Computed values

DFT-r2SCAN run on AcURu2 [R-3m] finished: unit cell volume (hexagonal axes, 12 atoms) = 293.6 Å³
MACE-MPA-0 (machine-learned potential) run on SnCaCu2SSe3 [Cm] finished: unit cell volume (Z = 2) = 406.7 Å³
DFT-r2SCAN run on strontium tungstate [P21/c] finished: unit cell volume (24 atoms) = 357.8 Å³, volume per atom = 14.91 Å³
DFT-PBEsol run on CoMnFe10 [P-1] finished: unit cell volume = 130.4 Å³, number of atoms in the cell = 12, volume per atom = 10.86 Å³
LAK run on cubic Laves phase Pt2Pr finished: unit cell volume = 493.9 Å³, number of formula units Z = 8, volume per atom = 20.58 Å³
DFT-r2SCAN run on Fe3Li3Te2O12 [P1] finished: unit cell volume (Z = 1) = 211.4 Å³
DFT-PBEsol run on ZnSr4S5 [I4/mmm] finished: unit cell volume (Z = 2) = 495.7 Å³, volume per atom = 24.78 Å³
MACE-MPA-0 (machine-learned potential) run on Ni14CoFe [Amm2] finished: unit cell volume (Z = 2) = 350.7 Å³, volume per atom = 10.96 Å³
r2SCAN+D3 run on anatase titania finished: unit cell volume = 135.7 Å³, number of formula units Z = 4, volume per atom = 11.31 Å³
DFT-PBEsol run on Ruddlesden-Popper strontium orthotitanate [I4/mmm] finished: unit cell volume (14 atoms) = 188.1 Å³
DFT-r2SCAN run on Co5Ge [Cmme] finished: unit cell volume (24 atoms) = 272.2 Å³
revTPSS run on Cs2Ba3P4O14 [P212121] finished: unit cell volume (92 atoms) = 1659 Å³
SOGGA run on Sn2Ge5C [Cmm2] finished: unit cell volume = 351.3 Å³, number of formula units Z = 2
DFT-HSE06 run on ordered SrTe0.5Se2.5 [Cmm2] finished: unit cell volume = 431.1 Å³, number of atoms in the cell = 16
DFT-PBE run on YAgCs2F6 [I4/mmm] finished: unit cell volume (Z = 2) = 412.1 Å³
DFT-PBEsol run on AlCuNb [Imma] finished: unit cell volume (12 atoms) = 171.4 Å³, volume per atom = 14.28 Å³